Computed values

TaAs2 [C2/m] by r2SCAN => lowest optical-branch frequency at the BZ center (negative for an imaginary mode) 129.1 cm-1, average linear CTE at 300 K 6.712 ppm/°C, overall Grueneisen parameter (T = 300 K) 1.342, heat capacity Cp at 300 K 70.56 J/(mol K), S at 298.15 K 91.35 J/(mol K)
alpha-LiMgN [F-43m] by PET-OMAD-S (machine-learned potential) => lowest optical-branch frequency at the BZ center (negative for an imaginary mode) 440.8 cm-1, average linear CTE at 300 K 13.37 ppm/°C, overall Grueneisen parameter (T = 300 K) 1.378, heat capacity Cp at 300 K 55.59 J/(mol K), S at 298.15 K 42.09 J/(mol K)
TiSe2 [Fd-3m] by PET-OMAD-S (machine-learned potential) => lowest optical-branch frequency at the BZ center (negative for an imaginary mode) 83.86 cm-1, average linear CTE at 300 K 15.63 ppm/°C, overall Grueneisen parameter (T = 300 K) 1.199, heat capacity Cp at 300 K 72.06 J/(mol K), S at 298.15 K 104.16 J/(mol K)
ordered AlP0.8As0.2 [Imm2] by r2SCAN => lowest optical-branch frequency at the BZ center (negative for an imaginary mode) 96.31 cm-1, average linear CTE at 300 K 3.231 ppm/°C, overall Grueneisen parameter (T = 300 K) 0.519, heat capacity Cp at 300 K 41.54 J/(mol K), S at 298.15 K 43.42 J/(mol K)